Calculated properties

r²SCAN predicts that HfZrPd2 (P4/mmm) has a wavelength (dip in reflectance) of 420 nm and a reflectance (dip in reflectance) of 19 %.
r²SCAN predicts that Ti2NiRu (P4/mmm) has a wavelength (dip in reflectance) of 480 nm and a reflectance (dip in reflectance) of 49 %.
r²SCAN gives InTaSe2 (P-6m2) a wavelength (dip in reflectance) of 590 nm and a reflectance (dip in reflectance) of 33 %.
r²SCAN gives Hf3Ta3N (Fd-3m) a wavelength (dip in reflectance) of 540 nm and a reflectance (dip in reflectance) of 49 %.
r²SCAN predicts that MgHfRuRh (F-43m) has a wavelength (dip in reflectance) of 500 nm and a reflectance (dip in reflectance) of 38 %.
r²SCAN gives Y4Pt3Zn (Pmm2) a wavelength (dip in reflectance) of 560 nm and a reflectance (dip in reflectance) of 41 %.
r²SCAN predicts that TaNi2Cu (I4/mmm) has a wavelength (dip in reflectance) of 450 nm and a reflectance (dip in reflectance) of 50 %.
r²SCAN gives Fe5Co4 (I4/mmm) a wavelength (dip in reflectance) of 460 nm and a reflectance (dip in reflectance) of 49 %.
r²SCAN predicts that Sr3In8Sn3 (Immm) has a wavelength (dip in reflectance) of 630 nm and a reflectance (dip in reflectance) of 65 %.
r²SCAN gives W2Ru3Os3 (Pm) a wavelength (dip in reflectance) of 630 nm and a reflectance (dip in reflectance) of 54 %.
r²SCAN predicts that LaRhPb (P-62m) has a wavelength (dip in reflectance) of 420 nm and a reflectance (dip in reflectance) of 46 %.
r²SCAN predicts that YPd2Ag3 (P6/mmm) has a wavelength (dip in reflectance) of 530 nm and a reflectance (dip in reflectance) of 45 %.
r²SCAN gives TbRe2SiC (Cmcm) a wavelength (dip in reflectance) of 420 nm and a reflectance (dip in reflectance) of 41 %.
r²SCAN gives Sr2Cu2Al3 (C2/m) a wavelength (dip in reflectance) of 390 nm and a reflectance (dip in reflectance) of 49 %.
r²SCAN predicts that Au4In2SnSb (Fmmm) has a wavelength (dip in reflectance) of 670 nm and a reflectance (dip in reflectance) of 77 %.
r²SCAN predicts that YSc3C2Se2 (P3m1) has a wavelength (dip in reflectance) of 410 nm and a reflectance (dip in reflectance) of 28 %.
r2SCAN+rVV10 predicts that ZrTeS (R3m) has a wavelength (dip in reflectance) of 430 nm and a reflectance (dip in reflectance) of 25 %.
r2SCAN+rVV10 gives BaSnAsO (P63mc) a wavelength (dip in reflectance) of 440 nm and a reflectance (dip in reflectance) of 28 %.
r²SCAN gives BaSrCa2Pt (P4/mmm) a wavelength (dip in reflectance) of 410 nm and a reflectance (dip in reflectance) of 30 %.
r²SCAN gives Tb3Al (Pm-3m) a wavelength (dip in reflectance) of 400 nm and a reflectance (dip in reflectance) of 43 %.
r²SCAN gives Nd3Ni6Si2 (Im-3m) a wavelength (dip in reflectance) of 480 nm and a reflectance (dip in reflectance) of 45 %.
r²SCAN gives Sc3Rh5 (Cmmm) a wavelength (dip in reflectance) of 400 nm and a reflectance (dip in reflectance) of 47 %.
r2SCAN+rVV10 gives K2CaInSb2 (Ibam) a wavelength (dip in reflectance) of 510 nm and a reflectance (dip in reflectance) of 30 %.
r²SCAN predicts that YbIn (Pm-3m) has a wavelength (dip in reflectance) of 670 nm and a reflectance (dip in reflectance) of 48 %.